{"formula": "ordered Ga0.2Al0.8Sb", "sg": "No. 160", "case": "window: 150 450", "xc": "hybrid DFT (HSE06)", "remark": "with a line 92% as strong at 319 cm⁻¹", "dominant Raman peak position (HSE06, 150–450 cm⁻¹ window) [cm^-1]": 216}